DFT results

P-type carriers in yttrium zirconate pyrochlore was studied in r2SCAN with spin–orbit coupling, where its Seebeck coefficient at 900 K (doping 1e+18 per cm³) equals 832 μV/K, its Seebeck coefficient at 900 K (doping 1e+19 per cm³) equals 634 μV/K, its Seebeck coefficient at 900 K (doping 1e+20 per cm³) equals 435 μV/K and its Seebeck coefficient at 900 K (doping 1e+21 per cm³) equals 236 μV/K.
Holes in chalcopyrite ZnSiAs2 in I-42d was studied in HSE06 with spin–orbit coupling, where its Seebeck coefficient at 900 K (doping 1e+18 per cm³) equals 634 μV/K, its Seebeck coefficient at 900 K (doping 1e+19 per cm³) equals 438 μV/K, its Seebeck coefficient at 900 K (doping 1e+20 per cm³) equals 254 μV/K and its Seebeck coefficient at 900 K (doping 1e+21 per cm³) equals 114 μV/K.
Within r2SCAN with spin–orbit coupling, electron transport in double perovskite Ba2MgUO6 (remark: The undoped crystal's own electrons and holes change the coefficient by 10 μV/K or more up to 10¹⁸ per cm³ at 900 K, and the second set's often at heavier doping and lower temperature too. Those values hang on the gap, and on giving electrons and holes the same relaxation time. r2SCAN usually makes a gap too narrow. HSE06 gives these bands a gap of 3.63 eV; The electrons are so heavy that they may hop rather than move in bands, which the calculation assumes) is found to have a Seebeck coefficient at 900 K (doping 1e+19 per cm³) of -621 μV/K and a Seebeck coefficient at 900 K (doping 1e+20 per cm³) of -422 μV/K.
Electrons in Ag4SnP10 in R3m was studied in r2SCAN with spin–orbit coupling (remark: The undoped crystal's own electrons and holes change the coefficient by 10 μV/K or more up to 10¹⁹ per cm³ at 300 K, up to 10²⁰ at 600 K and up to 10²⁰ at 900 K, and the second set's often at heavier doping and lower temperature too. Those values, of which some even have their sign reversed, hang on the overlap, and on giving electrons and holes the same relaxation time. r2SCAN can close a real gap. HSE06 gives these bands no gap), where its Seebeck coefficient at 900 K (doping 1e+18 per cm³) equals -12 μV/K, its Seebeck coefficient at 900 K (doping 1e+19 per cm³) equals -17 μV/K, its Seebeck coefficient at 900 K (doping 1e+20 per cm³) equals -60 μV/K and its Seebeck coefficient at 900 K (doping 1e+21 per cm³) equals -66 μV/K.